{"compound": "hexagonal titanium diboride", "method": "PBEsol", "energy of formation [eV/atom]": -1.13, "measured": "formation enthalpy = -323.84 kJ/mol, or -1.1188 eV/atom (AlB2 type, 298 K)"}
{"compound": "cuprous telluride", "space_group": "P-3m1, #164", "method": "r2SCAN+rVV10", "energy of formation [eV/atom]": -0.04, "measured": "Cu2Te (phase not stated): formation enthalpy = -10 kcal/mol, or -0.145 eV/atom (298 K)"}
{"compound": "NiVCl6", "space_group": "P-31m, #162", "method": "r2SCAN+U", "energy of formation [eV/atom]": -1.11}
{"compound": "BaAg2TiS4", "space_group": "I-42m, #121", "method": "r²SCAN", "energy of formation [eV/atom]": -1.26}
{"compound": "α-VIr", "space_group": "Cmmm, #65", "method": "r²SCAN", "energy of formation [eV/atom]": -0.61}
{"compound": "TlSnF3", "space_group": "R3m, #160", "method": "r²SCAN", "energy of formation [eV/atom]": -2.18}
{"compound": "MoVC2", "space_group": "R-3m, #166", "method": "r²SCAN", "energy of formation [eV/atom]": -0.26}
{"compound": "Lu2Os", "space_group": "I4/mcm", "method": "PBE", "energy of formation [eV/atom]": -0.29}